Computed values

Within BLYP, Na2LiAg2AuC6 in C2 is found to have a unit-cell volume of 515.5 Å³ and a number of formula units Z of 2.
Within PET-OMat-S (machine-learned potential), AlLiTe₂ in R3m, no. 160 is found to have a unit-cell volume (hexagonal axes) of 367.2 Å³ and a number of atoms in the cell of 12.
Within r²SCAN, Al₃IrRe in I4₁/amd, no. 141 is found to have a unit-cell volume (Z = 8) of 554.8 Å³.
C₂Ca in I4/mmm, no. 139 was studied in PET-OMAD-S (machine-learned potential), where its unit-cell volume (6 atoms) equals 92.49 Å³ and its volume per atom equals 15.42 Å³.
Na₂PSe₄Tl in I4̄2m, no. 121 was studied in PET-OMat-S (machine-learned potential), where its unit-cell volume (Z = 2) equals 472.2 Å³.
Within PET-OMat-S (machine-learned potential), Cu₂In₂Mg₃ in P2/m, no. 10 is found to have a unit-cell volume (7 atoms) of 137.8 Å³.
Within r²SCAN, BeCl₄KLi in P2₁/m, no. 11 is found to have a unit-cell volume (14 atoms) of 318.8 Å³.
Cr₄Si₅Zr₂ in Ibam, no. 72 was studied in GGA-PBE, where its unit-cell volume (44 atoms) equals 605.9 Å³ and its volume per atom equals 13.77 Å³.
Within GGA-PBEsol, Ag₂HPS₄ in P1, no. 1 is found to have a unit-cell volume (8 atoms) of 150.3 Å³.
Cr2RhVS6 in R-3 was studied in r²SCAN+rVV10, where its unit-cell volume (hexagonal axes, 30 atoms) equals 511.2 Å³.
Within PBE+D3(BJ), Bi₂Sb₄Se₆Te₃ in C2/m, no. 12 is found to have a unit-cell volume (Z = 2) of 857.9 Å³.
AlO₃Sr in Pm3̄m, no. 221 was studied in rSCAN, where its unit-cell volume (Z = 1) equals 54.49 Å³ and its volume per atom equals 10.90 Å³.
CaF₆Sn in P312, no. 149 was studied in r²SCAN+D3(BJ), where its unit-cell volume (8 atoms) equals 119.6 Å³.
Within HSE, Ga2AlPSe3 in Cm is found to have a unit-cell volume of 331.1 Å³ and a number of formula units Z of 2.
Within GGA-PBE, Cd₂CuO₆Zn₃ in P3m1, no. 156 is found to have a unit-cell volume (Z = 1) of 164.8 Å³.
AuGaScY in P4̄3m, no. 215 was studied in PET-OMAD-S (machine-learned potential), where its unit-cell volume (16 atoms) equals 327.0 Å³.
FeGa in Pm3̄m, no. 221 was studied in r²SCAN, where its unit-cell volume (Z = 1) equals 25.40 Å³.
ordered MgZr₀.₅Ti₀.₅Ni₂Bi₂ in I4̄, no. 82 was studied in r²SCAN, where its unit-cell volume (24 atoms) equals 468.5 Å³ and its volume per atom equals 19.52 Å³.
CuLiS in Cmme, no. 67 was studied in r²SCAN+rVV10, where its unit-cell volume (Z = 4) equals 200.3 Å³.
CrTi3C2N2 in P-6m2 was studied in MACE-MPA-0 (machine-learned potential), where its unit-cell volume equals 78.86 Å³ and its number of formula units Z equals 1.
Within GGA-PBEsol, Ge₂Si₂TaW in Amm2, no. 38 is found to have a unit-cell volume (Z = 2) of 175.4 Å³.
ordered PbZr₀.₅Ti₀.₅O₃ in I4mm, no. 107 was studied in GGA-PBE, where its unit-cell volume equals 283.0 Å³ and its number of atoms in the cell equals 20.
Within PET-OMAD-S (machine-learned potential), SSeSn₅Te₃ in I4mm, no. 107 is found to have a unit-cell volume of 573.6 Å³, a number of formula units Z of 2 and a volume per atom of 28.68 Å³.
ordered SrNiSi₂.₅Ge₀.₅ in Amm2, no. 38 was studied in GGA-PBEsol, where its unit-cell volume equals 339.3 Å³, its number of atoms in the cell equals 20 and its volume per atom equals 16.97 Å³.